r²SCAN shifted to the HSE06 gap run on orthorhombic distrontium silicide finished: refractive index at 589 nm (along a) = 3.92, refractive index at 589 nm (along b) = 3.91, refractive index at 589 nm (along c) = 4.64
r²SCAN+rVV10 shifted to the HSE06 gap run on VCl5 (vanadium(V) chloride) (P-1, #2) finished: refractive index at 589 nm (at 47° from c) = 3.05, refractive index at 589 nm (at 51° from c) = 3.26, refractive index at 589 nm (at 33° from b) = 3.97
r²SCAN+rVV10 shifted to the HSE06 gap run on AsI3 (arsenous iodide) (R-3, #148) finished: refractive index at 589 nm (across c) = 3.28, refractive index at 589 nm (along c) = 3.08; vs experimental value: refractive index 2.59 (hexagonal, at 589 nm, in the basal plane, approximate), refractive index 2.23 (hexagonal, at 589 nm, along c, approximate)
r²SCAN+rVV10 shifted to the HSE06 gap run on C11H15BF2 (P-1, #2) finished: refractive index at 589 nm (at 50° from a) = 1.55, refractive index at 589 nm (at 8° from b) = 1.84, refractive index at 589 nm (at 44° from a) = 1.85
r²SCAN shifted to the HSE06 gap run on AgScCr2O8 (I-4m2, #119) finished: refractive index at 589 nm (across c) = 2.79, refractive index at 589 nm (along c) = 2.87
r²SCAN+rVV10 shifted to the HSE06 gap run on RbMnSbTe3 (P21/m, #11) finished: refractive index at 589 nm (at 21° from c) = 3.28, refractive index at 589 nm (at 38° from a) = 4.33, refractive index at 589 nm (along b) = 4.98
r²SCAN+rVV10 shifted to the HSE06 gap run on Sr2SnSbAs (P21/m, #11) finished: refractive index at 589 nm (at 33° from a) = 3.46, refractive index at 589 nm (at 16° from c) = 4.31, refractive index at 589 nm (along b) = 4.76
r²SCAN+rVV10 shifted to the HSE06 gap run on Rb2NiP2 (Cmcm, #63) finished: refractive index at 589 nm (along a) = 2.76, refractive index at 589 nm (along b) = 2.83, refractive index at 589 nm (along c) = 3.50
r²SCAN shifted to the HSE06 gap run on Li2ScPuSe4 (P2/m, #10) finished: refractive index at 589 nm (nearly perpendicular to the bc plane) = 2.63, refractive index at 589 nm (at 7° from c) = 2.98, refractive index at 589 nm (along b) = 3.10
r²SCAN+rVV10 shifted to the HSE06 gap run on CsTlI4 (P21/c, #14) finished: refractive index at 589 nm (nearly perpendicular to the bc plane) = 2.46, refractive index at 589 nm (along b) = 2.51, refractive index at 589 nm (at 7° from c) = 2.71
r²SCAN shifted to the HSE06 gap run on NaLiPdF5 (C2/c) finished: refractive index at 589 nm (along b) = 1.59, refractive index at 589 nm (at 27° from a) = 1.61, refractive index at 589 nm (at 51° from c) = 2.13
r²SCAN+rVV10 shifted to the HSE06 gap run on K3LaU2Te6 (C2/m) finished: refractive index at 589 nm (at 39° from b) = 2.39, refractive index at 589 nm (at 41° from c) = 2.42, refractive index at 589 nm (at 51° from c) = 2.44
r²SCAN shifted to the HSE06 gap + SOC run on Pb2SiS4 (lead thiosilicate) (P21/c, #14) finished: refractive index at 589 nm (at 9° from a) = 2.91, refractive index at 589 nm (along b) = 2.95, refractive index at 589 nm (nearly perpendicular to the ab plane) = 3.10
r²SCAN+U shifted to the HSE06 gap run on KCo(SO4)2 (C2/m, #12) finished: refractive index at 589 nm (at 23° from c) = 1.89, refractive index at 589 nm (at 19° from a) = 1.99, refractive index at 589 nm (at 12° from b) = 2.04
r²SCAN+U+rVV10 shifted to the HSE06 gap run on CrXeF6 (P21/c, #14) finished: refractive index at 589 nm (along b) = 1.51, refractive index at 589 nm (at 26° from a) = 1.62, refractive index at 589 nm (at 11° from c) = 1.90
r²SCAN shifted to the HSE06 gap run on SnAs2Se4 (Cmcm, #63) finished: refractive index at 589 nm (along a) = 4.62, refractive index at 589 nm (along b) = 4.99, refractive index at 589 nm (along c) = 5.49
r²SCAN shifted to the HSE06 gap run on RbLu(SeO4)2 (C2/m, #12) finished: refractive index at 589 nm (along b) = 1.62, refractive index at 589 nm (perpendicular to the bc plane) = 1.62, refractive index at 589 nm (along c) = 1.65
r²SCAN shifted to the HSE06 gap run on Bi2O2Te (bismuth oxytelluride) (I4/mmm, #139) finished: refractive index at 589 nm (across c) = 4.70, refractive index at 589 nm (along c) = 3.88
r²SCAN+rVV10 shifted to the HSE06 gap run on Ga2AtBr (C2/m, #12) finished: refractive index at 589 nm (along b) = 2.23, refractive index at 589 nm (at 10° from c) = 2.53, refractive index at 589 nm (nearly perpendicular to the bc plane) = 2.59
r²SCAN shifted to the HSE06 gap run on YCd2SbO6 (R3) finished: refractive index at 589 nm (across c) = 2.02, refractive index at 589 nm (along c) = 1.98
r²SCAN+rVV10 shifted to the HSE06 gap run on KNa4SnSb3 (P21/c, #14) finished: refractive index at 589 nm (along b) = 3.00, refractive index at 589 nm (at 8° from c) = 3.01, refractive index at 589 nm (nearly perpendicular to the bc plane) = 3.68
r²SCAN shifted to the HSE06 gap run on AgCuAl2Se4 (I-42m, #121) finished: refractive index at 589 nm (across c) = 2.63, refractive index at 589 nm (along c) = 2.76
r²SCAN shifted to the HSE06 gap run on KCrOsO6 (P312) finished: refractive index at 589 nm (across c) = 3.42, refractive index at 589 nm (along c) = 2.25
r²SCAN+rVV10 shifted to the HSE06 gap run on Mn2SnS6 (C2/m, #12) finished: refractive index at 589 nm (along b) = 4.12, refractive index at 589 nm (at 37° from c) = 3.74, refractive index at 589 nm (at 53° from a) = 4.72